r²SCAN with HSE06 band edges gives Mg_{i} in F5GaMg (space group C2221, no. 20) (remark: further charges may be stable) an E(2+/+) - E_VBM of 5.62 eV and an E_CBM - E(2+/+) of 2.72 eV.

r2SCAN gives AgBO4Zn2 (space group I-42m, no. 121) a phonon contribution to the Helmholtz free energy (T = 50 K) of 75 meV/atom, a phonon contribution to the Helmholtz free energy (T = 100 K) of 72 meV/atom, a phonon contribution to the Helmholtz free energy (T = 200 K) of 62 meV/atom, a phonon contribution to the Helmholtz free energy (T = 298 K) of 44 meV/atom, a phonon contribution to the Helmholtz free energy (T = 600 K) of -44 meV/atom and a phonon contribution to the Helmholtz free energy (T = 1000 K) of -214 meV/atom.

r²SCAN with HSE06 band edges gives Ga_{Ge} in Ge7Si9 (space group Pm, no. 6) (1a position (0.63, 0, 0.63), optimal growth conditions for forming this defect) a charge-state 0 formation energy (EF at the VB maximum) of 0.56 eV and a charge-state -1 formation energy (EF at the VB maximum) of 0.58 eV.

r2SCAN predicts that Sc2MgGa9 (space group P4/mmm) has a shear modulus of 22.7 GPa, a Young modulus of 61.7 GPa, a Poisson's ratio σ of 0.36, a calculated density of 5.99 g/cm^3, a K of 73.8 GPa and a universal anisotropy index (5G_V/GR + KV/KR − 6) of 0.61.

r2SCAN gives Ca4Cu (space group C2/m, no. 12) a mean atomic volume of 35 Å³ per atom.

r²SCAN shifted to the HSE06 gap gives InHfIrO6 (space group P42nm) a RI at 589 nm (polarization ⊥ c) of 3.02 and a nc(589 nm) of 2.65.

r²SCAN+U predicts that InAlCrF6 (space group C2) has a ΔHf of -3.0 eV per atom.

Boltzmann equation in PET-MAD, on a structure that the potential relaxed and DFT didn't predicts that TaON (tantalum oxide nitride) (space group P21/c, no. 14) (temperature: 300) has a proportion of lattice thermal conductivity due to interband phonon tunnelling at 300 K (Boltzmann transport, machine-learned interatomic potential) of 1.50 %, a fraction of the scattering of heat-carrying phonons arising from four-phonon (4ph) processes at 300 K in a Boltzmann transport calculation with a machine learning interatomic potential (MLIP) of 2.5 %, a Λ50 at 300 K (phonon BTE, MLIP) of 50.7 nm, a lattice thermal conductivity along the a axis at 300 K from the Boltzmann transport equation with a machine learning interatomic potential of 20.07 W/m-K, a MLIP-BTE κl ∥ b at 300 K of 22.10 W/m-K and a lattice contribution to the c-axis thermal conductivity at 300 K from Boltzmann transport theory with a machine learning potential (MLP) of 20.93 W/m-K.

r²SCAN + SOC predicts that p-type carriers in Br3CaIn (space group Cmcm, no. 63) has a maximum power factor per unit relaxation time (PF/τ) at 300 K of 5.0 ×10¹⁰ W/(m K² s), a maximum power factor per unit relaxation time (PF/τ) at 600 K of 12 ×10¹⁰ W/(m K² s) and a maximum power factor per unit relaxation time (PF/τ) at 900 K of 17 ×10¹⁰ W/(m K² s).

HSE06 gives FrCl3 (space group Pnma) a theoretical Eg^dir of 3.86 eV, a theoretical Eg^SOC of 3.77 eV and a theoretical minimum direct band gap with spin-orbit coupling of 3.81 eV.

r2SCAN gives ramsdellite-type titania(001) surface (O termination above O and Ti, from the bulk band edges) a surface electron affinity of 4.9 eV. Experiment gives TiO2 (rutile, P42/mnm) a surface electron affinity of 4 eV (single crystal, derived from Au barrier height, assuming effective mass 9 m0, Au Schottky barrier).

LDA gives Al3Co4Si (space group P4/mmm, no. 123) (at 2.5 gigapascals) a net magnetization of 0.1 μB per atom.

r²SCAN+rVV10 gives hexagonal Zr5Ge3 (10-10)/orthorhombic Sb2Se3 (100) (remark: this method failed a lab check: work of separation) a work of separation W_sep of 2.79 J/m².

r²SCAN with HSE06 band edges gives C_{O} in Ba3O7Ti2 (space group Fmm2, no. 42) (crystallographic site 16e, x/a = 0.24, y/b = 0.09, z/c = 0.27) a number of unpaired electrons in the +4 charge state of 0.00, a number of unpaired electrons in the 0 charge state of 0.00, a number of unpaired electrons in the -1 charge state of 1 and a number of unpaired electrons in the -2 charge state of 0.00.

r2SCAN gives Co5Ni4 (space group I4/mmm, no. 139) a calculated density of 9.23 g/cm^3, an E_hull (compound itself excluded from the hull) of 23 meV/atom, a cohesive energy of 4.67 eV per atom and a Fermi-level density of states of 0.86 per eV per atom.

r²SCAN + SOC predicts that conduction-band electrons in monazite-type calcium sulphate has a Seebeck coefficient at 900 K and a carrier concentration of 1e+18 cm⁻³ of -569 uV/K, a Seebeck coefficient at 900 K and a carrier concentration of 1e+19 cm⁻³ of -372 uV/K, a Seebeck coefficient at 900 K and a carrier concentration of 1e+20 cm⁻³ of -191 uV/K and a Seebeck coefficient at 900 K and a carrier concentration of 1e+21 cm⁻³ of -81 uV/K.